Calculated properties

| crystal | symmetry | case | method | result |
|---|---|---|---|---|
| AlGaN (Al content 81.25%)/AlGaN (Al content 18.75%), coherently strained to (0001)-oriented AlN | - | - | HSE06 + spin-orbit coupling | CBM of Al0.1875Ga0.8125N relative to Al0.8125Ga0.1875N -0.840 eV; computed Eg(Al0.8125Ga0.1875N) 5.180 eV; computed Eg(Al0.1875Ga0.8125N) 3.693 eV |
| orthorhombic PtY2Ge | Amm2, No. 38 | - | PBEsol | lowest zone-center optical phonon frequency (negative if imaginary) 85.23 cm⁻¹ |
| inverse spinel SnZn2O4 | Imma, No. 74 | - | r²SCAN + spin-orbit coupling | thermopower S (undoped, a direction, 900 K) -434 uV/K; intrinsic Sbb(900 K) -878 uV/K; undoped c-axis Seebeck coefficient at 900 K -887 uV/K |
| chalcopyrite AgAlS2 | I-42d | +3% shear strain between [110] and [001] | PBEsol | hole effective mass (harmonic mean over directions) 0.695 mₑ; strain energy Es 1.481 meV per atom; τ 0.774 GPa |